Simulation summary

- Bi3TiO7 (#20): HSE06 electron effective mass 0.48 m_e
- Zr2Nb2Pt (#139): r2SCAN volume 19.0 Å³/atom
- La2AgZn3Ge4 (#115): r2SCAN elastic constant (C11) 127 GPa, elastic constant (C12) 60.2 GPa, elastic constant (C13) 56.0 GPa, elastic constant (C33) 143 GPa, elastic constant (C44) 48.5 GPa, elastic constant (C66) 31.5 GPa
- InSnSb2 (#166): r²SCAN+rVV10 field gradient Vzz (Sb) -0.18 ×10²¹ V/m², field gradient's asymmetry (Sb) 0.00, quadrupole coupling size (Sb) 2.42 MHz, highest NQR line (Sb) 0.726 MHz
- Cu6BSn2 (#225): HSE06 lowest optical phonon at the zone centre (negative if imaginary) 53.22 cm⁻¹
- Sc4HfRu (#123): r2SCAN (remark: metallic, and in good metals electrons carry most of the heat) electronic thermal conductivity by Wiedemann Franz at 300 K 7.9 W/(m K), bulk over shear modulus 2.03, longitudinal sound speed 4.67 km/s, transverse sound speed 2.54 km/s, mean sound speed 2.84 km/s, Debye temperature 302 K, minimum lattice thermal conductivity 0.69 W/(m K)
- Cu2SnTe3 (#44), holes in the valence band: r²SCAN + spin-orbit coupling (remark: The undoped crystal's own electrons and holes change the coefficient by 10 μV/K or more up to 10²⁰ per cm³ at 300 K, up to 10²⁰ at 600 K and up to 10²¹ at 900 K, and the second set's often at heavier doping and lower temperature too. Those values, of which some even have their sign reversed, hang on the overlap, and on giving electrons and holes the same relaxation time. r2SCAN can close a real gap. HSE06 gives these bands no gap) highest power factor over relaxation time (300 K) 4.4 ×10¹⁰ W/(m K² s), highest power factor over relaxation time (600 K) 15 ×10¹⁰ W/(m K² s), highest power factor over relaxation time (900 K) 27 ×10¹⁰ W/(m K² s)
- YbAl2 (Fd-3m): r2SCAN elastic constant (C11) 149 GPa, elastic constant (C12) 32.4 GPa, elastic constant (C44) 54.5 GPa
- TlCoInF6 (#12): r²SCAN+U energy above hull 30 meV/atom, density 5.18 g/cm³, formation energy with spin-orbit coupling -2.446 eV/atom
- neodymium disulfide (NdS2) (#14), calculated at 300 K: r2SCAN lattice thermal conductivity within one 100 nm grain (a) 2.0 W/(m K), lattice thermal conductivity within one 100 nm grain (b) 2.5 W/(m K), lattice thermal conductivity within one 100 nm grain (c) 2.2 W/(m K)
- Fe6CoGe (#166): r2SCAN elongation of the equilibrium shape 1, flatness of the equilibrium shape 1.07, mean surface energy of the equilibrium shape 2.218 J/m², formation energy of a 5 nm particle 0.119 eV per atom, sphericity of the equilibrium shape 0.97
- Na3CaMg3AlF14 (R-3m), electrons: r²SCAN + spin-orbit coupling Seebeck coefficient at 600 K (doping 1e+18 per cm³) -510 μV/K, Seebeck coefficient at 600 K (doping 1e+19 per cm³) -313 μV/K, Seebeck coefficient at 600 K (doping 1e+20 per cm³) -133 μV/K
- Tl3Sm2BiSe6 (C2/m): r²SCAN+rVV10 electron effective mass 0.25 m_e
- Sr2Rh3Ga5 (#72): r2SCAN nearest neighbours (Rh–Ga) 2.50 Å, nearest neighbours (Sr–Ga) 3.13 Å
- ScCu2Si2 (I4/mmm): r2SCAN width of the hyperbolic range of photon energy 0.00 eV, chroma C* 2, lightness L* 77, redness a* 1, yellowness b* 2, least plasma energy over polarisations 4.21 eV
- Na5CoO4 (#61): HSE06 calculated band gap 3.09 eV